DFT results

hexagonal Mg2CoSn (space group P63/mmc, hexagonal), +2% uniaxial strain along [11-20] by HSE06 hybrid DFT -> N(E) within ~0.2 eV of E_F 0.406 states/eV per atom, strain energy 2.321 meV atom⁻¹, longitudinal stress in uniaxial tension (+) or compression (−) 2.199 GPa
hcp copper by BLYP -> N(E) within ~0.2 eV of E_F 0.323 states/eV per atom, average Fermi velocity 10.40 10⁵ m/s
Hf6Al2PN (space group C2/m) by r2SCAN meta-GGA -> N(E) within ~0.2 eV of E_F 0.469 states/eV per atom
rhombohedral diiron triselenide (Fe2Se3) (space group R-3c, rhombohedral) by PBEsol+SOC -> N(E) within ~0.2 eV of E_F 0.722 states/eV per atom